- hexagonal ZnNa4PCl3 [#194]: G0W0 with the Wannier-Mott model (from r²SCAN) (remark: with the binding by the Wannier-Mott model) calculated G0W0+BSE optical gap 3.14 eV
- rhombohedral ordered Hf0.5Ti0.5N [#166]: PET-MAD-S 1.6 (machine-learned potential) volume per atom 11 A^3/atom
- cubic TaKS3 [#221]: r²SCAN+rVV10 near-Fermi-level density of states (DOS, window half-width ≈ 0.2 eV) 0.302 states/eV per atom, polycrystalline shear modulus in the Voigt-Reuss-Hill approximation 49.45 GPa, Hill Young's modulus EH 125.8 GPa, elastic modulus C11 187.3 GPa, elastic modulus C12 44.34 GPa, elastic modulus C44 38.50 GPa
- monoclinic MoW2S6 [#8], atomically thin sheet, 1 layer: rVV10 energy of cleavage 0.5 J/m2